{"formula": "Fe₃Si₂", "sg": "R-3m, no. 166", "xc": "GGA-PBEsol", "magnetic moment per atom [μ_B/atom]": 0.9}